DFT results

SnAu$_2$CaS$_4$ (I222); r2SCAN+SOC; relaxation-time-normalized electrical conductivity of the undoped crystal parallel to the a axis at 900 K: 0.0010 ×10¹⁸ per Ω m s; intrinsic σ/τ along b at 900 K: 0.0015 ×10¹⁸ per Ω m s; intrinsic c-axis conductivity normalised by the relaxation time τ at 900 K: 0.00087 ×10¹⁸ per Ω m s
Tb3WB7 (Cmcm); r2SCAN+SOC (remark: The undoped crystal's own electrons and holes change the coefficient by 10 μV/K or more up to 10²¹ per cm³ at 300 K, up to 10²¹ at 600 K and up to 10²¹ at 900 K, and the second set's often at heavier doping and lower temperature too. Those values, of which some even have their sign reversed, hang on the overlap, and on giving electrons and holes the same relaxation time. r2SCAN can close a real gap. In the DFT code and without spin-orbit coupling, HSE06 gives these bands no gap); relaxation-time-normalized electrical conductivity of the undoped crystal parallel to the a axis at 300 K: 50 ×10¹⁸ per Ω m s; relaxation-time-normalized electrical conductivity of the undoped crystal parallel to the a axis at 600 K: 67 ×10¹⁸ per Ω m s; relaxation-time-normalized electrical conductivity of the undoped crystal parallel to the a axis at 900 K: 84 ×10¹⁸ per Ω m s; intrinsic σ/τ along b at 300 K: 32 ×10¹⁸ per Ω m s; intrinsic σ/τ along b at 600 K: 40 ×10¹⁸ per Ω m s; intrinsic σ/τ along b at 900 K: 45 ×10¹⁸ per Ω m s
CuBiOTe (P4/nmm); HSE06+SOC; σ/τ at zero doping and T = 300 K: 0.049 ×10¹⁸ per Ω m s; σ/τ at zero doping and T = 600 K: 1.4 ×10¹⁸ per Ω m s; σ/τ at zero doping and T = 900 K: 5.6 ×10¹⁸ per Ω m s
GeAs2 (Pbam); HSE06+SOC; relaxation-time-normalized electrical conductivity of the undoped crystal parallel to the a axis at 600 K: 2.7e-05 ×10¹⁸ per Ω m s; relaxation-time-normalized electrical conductivity of the undoped crystal parallel to the a axis at 900 K: 0.0026 ×10¹⁸ per Ω m s; intrinsic σ/τ along b at 600 K: 2.7e-05 ×10¹⁸ per Ω m s; intrinsic σ/τ along b at 900 K: 0.0032 ×10¹⁸ per Ω m s; intrinsic c-axis conductivity normalised by the relaxation time τ at 600 K: 6.4e-05 ×10¹⁸ per Ω m s; intrinsic c-axis conductivity normalised by the relaxation time τ at 900 K: 0.0075 ×10¹⁸ per Ω m s
BaAg2SiSeS3 (P1); r2SCAN+SOC; relaxation-time-normalized electrical conductivity of the undoped crystal along its most conductive axis at 600 K: 2.2e-05 ×10¹⁸ per Ω m s; relaxation-time-normalized electrical conductivity of the undoped crystal along its most conductive axis at 900 K: 0.0021 ×10¹⁸ per Ω m s; undoped conductivity-to-relaxation-time ratio in the second most conductive principal direction at 600 K: 1.8e-05 ×10¹⁸ per Ω m s; undoped conductivity-to-relaxation-time ratio in the second most conductive principal direction at 900 K: 0.0017 ×10¹⁸ per Ω m s; undoped σ/τ along the least conducting axis at 600 K: 1.1e-05 ×10¹⁸ per Ω m s; undoped σ/τ along the least conducting axis at 900 K: 0.0011 ×10¹⁸ per Ω m s
alpha-Bi$_2$Rh; r2SCAN+SOC (remark: The undoped crystal's own electrons and holes change the coefficient by 10 μV/K or more up to 10²⁰ per cm³ at 300 K, up to 10²¹ at 600 K and up to 10²¹ at 900 K, and the second set's often at heavier doping and lower temperature too. Those values, of which some even have their sign reversed, hang on the overlap, and on giving electrons and holes the same relaxation time. HSE06 gives these bands no gap); σ/τ at zero doping and T = 300 K: 18 ×10¹⁸ per Ω m s; σ/τ at zero doping and T = 600 K: 28 ×10¹⁸ per Ω m s; σ/τ at zero doping and T = 900 K: 40 ×10¹⁸ per Ω m s
CdCu$_2$SiTe$_2$S$_2$ (C2); r2SCAN+SOC (remark: The undoped crystal's own electrons and holes change the coefficient by 10 μV/K or more up to 10¹⁸ per cm³ at 900 K, and the second set's often at heavier doping and lower temperature too. Those values hang on the gap, and on giving electrons and holes the same relaxation time. r2SCAN usually makes a gap too narrow. HSE06 gives these bands a gap of 1.55 eV); σ/τ at zero doping and T = 600 K: 0.00035 ×10¹⁸ per Ω m s; σ/τ at zero doping and T = 900 K: 0.016 ×10¹⁸ per Ω m s
BeHg$_3$Te$_4$ (P$\bar{4}$3m); HSE06+SOC; σ/τ at zero doping and T = 600 K: 0.0081 ×10¹⁸ per Ω m s; σ/τ at zero doping and T = 900 K: 0.11 ×10¹⁸ per Ω m s
Ag3CrO4Cl (P4/nmm); r2SCAN+SOC (remark: The undoped crystal's own electrons and holes change the coefficient by 10 μV/K or more up to 10¹⁸ per cm³ at 900 K, and the second set's often at heavier doping and lower temperature too. Those values hang on the gap, and on giving electrons and holes the same relaxation time. r2SCAN usually makes a gap too narrow. HSE06 gives these bands a gap of 2.25 eV); relaxation-time-normalized electrical conductivity of the undoped crystal parallel to the a axis at 900 K: 0.0022 ×10¹⁸ per Ω m s; intrinsic c-axis conductivity normalised by the relaxation time τ at 900 K: 0.0097 ×10¹⁸ per Ω m s
Rb3As (P63/mmc); HSE06+SOC; relaxation-time-normalized electrical conductivity of the undoped crystal parallel to the a axis at 300 K: 0.0020 ×10¹⁸ per Ω m s; relaxation-time-normalized electrical conductivity of the undoped crystal parallel to the a axis at 600 K: 0.24 ×10¹⁸ per Ω m s; relaxation-time-normalized electrical conductivity of the undoped crystal parallel to the a axis at 900 K: 1.3 ×10¹⁸ per Ω m s; intrinsic c-axis conductivity normalised by the relaxation time τ at 300 K: 0.0028 ×10¹⁸ per Ω m s; intrinsic c-axis conductivity normalised by the relaxation time τ at 600 K: 0.33 ×10¹⁸ per Ω m s; intrinsic c-axis conductivity normalised by the relaxation time τ at 900 K: 1.7 ×10¹⁸ per Ω m s
orthorhombic Cu2GeSe3 (Imm2); r2SCAN+SOC (remark: The undoped crystal's own electrons and holes change the coefficient by 10 μV/K or more up to 10²¹ per cm³ at 300 K, up to 10²¹ at 600 K and up to 10²¹ at 900 K, and the second set's often at heavier doping and lower temperature too. Those values, of which some even have their sign reversed, hang on the overlap, and on giving electrons and holes the same relaxation time. r2SCAN can close a real gap); relaxation-time-normalized electrical conductivity of the undoped crystal parallel to the a axis at 300 K: 47 ×10¹⁸ per Ω m s; relaxation-time-normalized electrical conductivity of the undoped crystal parallel to the a axis at 600 K: 55 ×10¹⁸ per Ω m s; relaxation-time-normalized electrical conductivity of the undoped crystal parallel to the a axis at 900 K: 66 ×10¹⁸ per Ω m s; intrinsic σ/τ along b at 300 K: 14 ×10¹⁸ per Ω m s; intrinsic σ/τ along b at 600 K: 15 ×10¹⁸ per Ω m s; intrinsic σ/τ along b at 900 K: 16 ×10¹⁸ per Ω m s
HgBeTe2 (I-42d); HSE06+SOC; σ/τ at zero doping and T = 900 K: 0.00035 ×10¹⁸ per Ω m s
PdPb$_2$Br$_6$ (P2$_1$/c); r2SCAN+SOC (remark: The undoped crystal's own electrons and holes change the coefficient by 10 μV/K or more up to 10¹⁸ per cm³ at 900 K, and the second set's often at heavier doping and lower temperature too. Those values hang on the gap, and on giving electrons and holes the same relaxation time. r2SCAN usually makes a gap too narrow. HSE06 gives these bands a gap of 2.34 eV); σ/τ at zero doping and T = 600 K: 3.2e-05 ×10¹⁸ per Ω m s; σ/τ at zero doping and T = 900 K: 0.0028 ×10¹⁸ per Ω m s
Sc$_2$GeS$_4$ (Pnma); HSE06+SOC; σ/τ at zero doping and T = 900 K: 5.2e-05 ×10¹⁸ per Ω m s
MnAgO$_4$ (P2$_1$/c); r2SCAN+SOC (remark: The undoped crystal's own electrons and holes change the coefficient by 10 μV/K or more up to 10¹⁸ per cm³ at 600 K and up to 10²⁰ at 900 K, and the second set's often at heavier doping and lower temperature too. Those values hang on the gap, and on giving electrons and holes the same relaxation time. r2SCAN usually makes a gap too narrow. HSE06 gives these bands a gap of 1.41 eV); σ/τ at zero doping and T = 600 K: 0.011 ×10¹⁸ per Ω m s; σ/τ at zero doping and T = 900 K: 0.17 ×10¹⁸ per Ω m s
La2Ti2O5S2 (I4/mmm); r2SCAN+SOC (remark: The undoped crystal's own electrons and holes change the coefficient by 10 μV/K or more up to 10¹⁸ per cm³ at 900 K, and the second set's often at heavier doping and lower temperature too. Those values hang on the gap, and on giving electrons and holes the same relaxation time. r2SCAN usually makes a gap too narrow. HSE06 gives these bands a gap of 1.98 eV); σ/τ at zero doping and T = 600 K: 8.5e-05 ×10¹⁸ per Ω m s; σ/τ at zero doping and T = 900 K: 0.0065 ×10¹⁸ per Ω m s